Within PBEsol, HfTiC [R3m] is found to have a unit cell volume (hexagonal axes, 9 atoms) of 129.3 Å³.

TiRuF₆ [R-3, no. 148] was studied in r²SCAN+U, where its volume of the unit cell (hexagonal axes) equals 312.2 Å³, its number of atoms in the cell equals 24 and its volume per atom equals 13.01 Å³.

FeAlGe [P42/mmc] was studied in SevenNet-0 (machine-learned potential), where its volume of the conventional unit cell equals 87.30 Å³, its number of formula units Z equals 2 and its volume per atom equals 14.55 Å³.

BaSrHfZrO₆ [P4₂/mmc, no. 131] was studied in PBEsol, where its unit-cell volume equals 284.6 Å³, its number of formula units Z equals 2 and its volume per atom equals 14.23 Å³.

Within WC, PdNiB [Pmn2₁, no. 31] is found to have a unit cell volume of 66.49 Å³ and a number of atoms in the cell of 6.

Within r2SCAN, Ba₃Ru₂Sn₇ [Cmmm, no. 65] is found to have a volume of the unit cell of 689.3 Å³ and a number of atoms in the cell of 24.

TaV₃CN [Cm, no. 8] was studied in PET-OMat-S (machine-learned potential), where its cell volume (Z = 2) equals 139.3 Å³ and its volume per atom equals 11.61 Å³.

BaZnGe [P4/nmm, no. 129] was studied in PBEsol, where its volume of the conventional unit cell (Z = 2) equals 152.7 Å³.

Within r2SCAN, U₂Co₆Al₁₉ [C2/m, no. 12] is found to have a conventional cell volume of 1641 Å³, a number of formula units Z of 4 and a volume per atom of 15.19 Å³.

Within optB86b-vdW, wolframite InTaO4 [P2/c] is found to have a cell volume V (Z = 2) of 146.8 Å³.

Sr3AsSb [Pmmn] was studied in r2SCAN, where its unit cell volume (Z = 2) equals 357.6 Å³.

CaPr₂Pt₂ [R-3, no. 148] was studied in r2SCAN, where its unit-cell volume (hexagonal axes) equals 1185 Å³ and its number of formula units Z equals 9.

MgTiH₃ [Cmcm, no. 63] was studied in PBEsol, where its volume of the unit cell (Z = 4) equals 176.5 Å³ and its volume per atom equals 8.827 Å³.

Within PBEsol, RuCo₃Al₄ [P4/mmm, no. 123] is found to have a unit cell volume (8 atoms) of 94.25 Å³.

Within r²SCAN+D4, In₂Ga₂SbAs₃ [R3m, no. 160] is found to have a unit cell volume (hexagonal axes) of 644.1 Å³ and a number of formula units Z of 3.

Within r2SCAN, Sr₂CuFeO₆ [P4/mmm, no. 123] is found to have a volume of the unit cell of 111.4 Å³ and a number of formula units Z of 1.